First-principles data

Compound  Space group  System  Method  Computed VBM–CBM gap [eV]  measured
YNb2Pd9  P4/mmm  -  DFT (r2SCAN)  0.00  -
IrAl2  Immm, orthorhombic  -  DFT-PBEsol  0.00  -
NaAuScTe3  Cmcm  -  hybrid DFT (HSE06)  0.00  -
LiNbO3-type MgSiO3  -  4.5 GPa  hybrid DFT (HSE06)  7.81  MgSiO3 (enstatite, Pbca) at ambient pressure: band gap 8.8 eV (300 K, normal-incidence specular reflectance)
CaY2O4  Fd-3m  -  GW (G₀W₀@r²SCAN)  6.47  -
C5H6N2O2S  P-1, triclinic  -  hybrid DFT (HSE06)  4.89  -
C6H6BrN  P21/m  at 6 GPa  r²SCAN+D3(BJ)  3.65  -
Ba3MgO4  P4/nmm  -  DFT (r2SCAN)  2.44  -
MgAuSb  F-43m, cubic  -  hybrid DFT (HSE06)  0.00  -
CuAu2TaTe4  I222, orthorhombic  -  HSE06 with spin-orbit coupling  0.57  -
Ca2P  Pnnm, orthorhombic  at the lattice parameters of Sr2P  DFT (r2SCAN)  0.00  -
BiW2O7  P2/c, monoclinic  -  DFT (r2SCAN)  0.00  -